Simulation summary

HSE06 gives Zn2Ge2Bi3As (#5) a conventional cell volume of 467.7 Å³ and a number of atoms in the cell of 16.
PBEsol predicts that Rb4Pb3P4S15 (P1) has a conventional cell volume (Z = 1) of 713.4 Å³.
r2SCAN-L predicts that Rh3Zn2As (P-3m1) has a conventional cell volume of 83.59 Å³, a number of atoms in the cell of 6 and a volume per atom of 13.93 Å³.
r²SCAN predicts that SrPbTi6O14 (#6) has a conventional cell volume of 269.1 Å³, a number of atoms in the cell of 22 and a volume per atom of 12.23 Å³.
PBE gives PbGe (#216) a conventional cell volume of 267.8 Å³ and a number of formula units Z of 4.
HSE06 predicts that YC2 (#12) has a conventional cell volume (12 atoms) of 157.6 Å³ and a volume per atom of 13.14 Å³.
PBEsol predicts that BaTlO6I (#149) has a conventional cell volume of 149.4 Å³ and a number of atoms in the cell of 9.
PET-OMat-S (machine-learned potential) predicts that Sc2In2AlN5 (R3m) has a conventional cell volume (hexagonal axes) of 345.5 Å³ and a number of formula units Z of 3.
PET-OMat-S (machine-learned potential) predicts that ordered Cd0.125Mg0.875S0.625Se0.375 (#156) has a conventional cell volume of 398.2 Å³ and a number of atoms in the cell of 16.
r2SCAN+rVV10 gives Na3O (#164) a conventional cell volume (Z = 2) of 163.5 Å³ and a volume per atom of 20.44 Å³.
r²SCAN predicts that CsCdClBr2 (#11) has a conventional cell volume (10 atoms) of 350.0 Å³.
r2SCAN+U gives Y2NiSiO6 (#33) a conventional cell volume (Z = 4) of 489.6 Å³.
HSE06 gives In2CS (#122) a conventional cell volume (Z = 4) of 330.0 Å³.
r2SCAN+D4 predicts that Pa2CCl2 (#166) has a conventional cell volume (hexagonal axes, 15 atoms) of 324.9 Å³.
r²SCAN predicts that Y2TeO6 (#19) has a conventional cell volume (36 atoms) of 474.8 Å³ and a volume per atom of 13.19 Å³.
r2SCAN+rVV10 predicts that PdO2 (P-3m1) has a conventional cell volume of 33.36 Å³, a number of formula units Z of 1 and a volume per atom of 11.12 Å³.
r²SCAN predicts that MnBi2O6 (#162) (remark: doubtful: the cell's symmetry or starting geometry may have kept it from a lower structure) has a conventional cell volume (Z = 1) of 112.8 Å³.
MACE-MPA-0 (machine-learned potential) predicts that ScInO3 (#12) has a conventional cell volume of 260.8 Å³ and a number of formula units Z of 4.
PBEsol predicts that CdMnTe2 (#160) (remark: not the ground state) has a conventional cell volume (hexagonal axes) of 387.1 Å³ and a number of formula units Z of 3.
HSE06 predicts that Ba4Ga4SnSe12 (P-421c) has a conventional cell volume of 1246 Å³, a number of atoms in the cell of 42 and a volume per atom of 29.66 Å³.
LDA gives SeS2 (#5) (remark: doubtful: it relaxed to a cell whose proportions differ from the given one's by over 8%) a conventional cell volume of 127.2 Å³, a number of formula units Z of 2 and a volume per atom of 21.19 Å³.
r²SCAN predicts that Na2UO3(IO3)4 (C2) has a conventional cell volume (Z = 2) of 722.5 Å³.
LDA predicts that AlRh2V3O12 (#63) has a conventional cell volume (Z = 4) of 807.1 Å³ and a volume per atom of 11.21 Å³.
r²SCAN gives Mg4B6O13 (#217) a conventional cell volume of 418.6 Å³ and a number of atoms in the cell of 46.
SevenNet-0 (machine-learned potential) predicts that Mg6HgSn (#123) has a conventional cell volume (Z = 1) of 176.6 Å³.
rev-vdW-DF2 predicts that ZrGe5N8 (#166) has a conventional cell volume (hexagonal axes) of 466.6 Å³ and a number of atoms in the cell of 42.
r²SCAN gives Ra3PtSn (Pnma) a conventional cell volume of 909.6 Å³ and a number of formula units Z of 4.
PBEsol gives Cs2RbK3TeS2Se3 (P1) a conventional cell volume (12 atoms) of 449.8 Å³.
r2SCAN+rVV10 predicts that RbAgGe2S5 (#17) has a conventional cell volume (Z = 2) of 427.3 Å³.
PBEsol gives Ag6Al (I4/mmm) a conventional cell volume (14 atoms) of 230.0 Å³.
PBEsol predicts that Ti2SiO6 (#162) has a conventional cell volume of 82.46 Å³ and a number of atoms in the cell of 9.
r²SCAN gives CoInSn (F-43m) a conventional cell volume (Z = 4) of 233.2 Å³ and a volume per atom of 19.43 Å³.